DFT results

At the r2SCAN meta-GGA level, ZrZn11Ga in C2/m shows a real permittivity ε′ at 633 nm of 11 and an imaginary relative permittivity (2nk) at 633 nm of 35.